Computed values

| formula | space group | case | method | remark | peak τ-scaled power factor σS²/τ at 300 K [×10¹⁰ W/(m K² s)] | peak τ-scaled power factor σS²/τ at 600 K [×10¹⁰ W/(m K² s)] | peak τ-scaled power factor σS²/τ at 900 K [×10¹⁰ W/(m K² s)] |
|---|---|---|---|---|---|---|---|
| K4UO5 (potassium uranium oxide) | P-1, no. 2 | hole-type charge carriers | r²SCAN + SOC | The holes are so heavy that they may hop rather than move in bands, which the calculation assumes | 3.5 | 2.8 | 2.2 |